DFT results

At the PET-OMat-S (machine-learned potential) level, K6ZnCdH10 [I-42m, tetragonal] (-2% equibiaxial strain in (001)) shows an energy relative to the unstrained cell of 1.327 meV/atom and a mean in-plane stress, positive in tension of -0.593 GPa.

According to r2SCAN+D3(BJ), TiP2O6F2 [P-3m1] (+1.5% biaxial strain in the (0001) plane) has an energy relative to the unstrained cell of 4.507 meV/atom and a mean in-plane stress, positive in tension of 3.796 GPa.

According to MACE-MPA-0+D3(BJ) (machine-learned potential), W3Se3S2Te [Cm, monoclinic] (strained +2.25% in shear between [100] and [010]) has an energy relative to the unstrained cell of 2.470 meV/atom and a shear stress of 1.753 GPa.

At the rev-vdW-DF2 level, YScAu2Ge2 [P3m1, trigonal] ((0001) in-plane biaxial strain of +1.6%, no out-of-plane cell relaxation) shows an energy relative to the unstrained cell of 8.300 meV/atom and a mean in-plane stress, positive in tension of 4.122 GPa.

At the LDA level, MgTiFe4 [F-43m, cubic] (+0.5% [111] uniaxial strain) shows an energy relative to the unstrained cell of 0.276 meV/atom and a uniaxial stress, positive in tension of 1.417 GPa.

According to PET-OMat-S (machine-learned potential), C14 TaCo2 (+1.2% equibiaxial strain in (10-10)) has an energy relative to the unstrained cell of 4.406 meV/atom and a mean in-plane stress, positive in tension of 4.532 GPa.

At the GFN1-xTB (tight binding) level, 2H-WS2 (+1.5% [11-20] uniaxial strain) shows an energy relative to the unstrained cell of 2.233 meV/atom and a uniaxial stress, positive in tension of 2.737 GPa.

According to GGA-PBEsol, BeAs2 [C2/c] (-1.6% biaxial strain in the (001) plane) has an energy relative to the unstrained cell of 4.347 meV/atom and a mean in-plane stress, positive in tension of -2.347 GPa.